Simulation summary

With r²SCAN, we obtain for AlInWO6 in P312 (ε_biax = +1% in the (10-10) plane) a lattice constant c of 4.407 Å, a density of 7.318 g cm⁻³, a mean nearest-neighbour (NN) spacing of 1.952 Å, a distance from oxygen to the closest atom in its first coordination shell of 1.921 Å, a longest O–neighbour distance in the first coordination sphere of 2.153 Å and a strain perpendicular to the (10-10) plane of -0.767 %.